Simulation summary

Crystal, Symmetry, Method, Result
ZnYB₄, "Cmmm, orthorhombic", DFT-PBE, density 5.29 g/cm³; energy above competing phases 156 meV/atom; cohesive energy 5.39 eV/atom; states at Fermi level 0.13 per eV per atom
SrSbH, P21/m, r²SCAN+rVV10, magnetic moment 0.00 μB per atom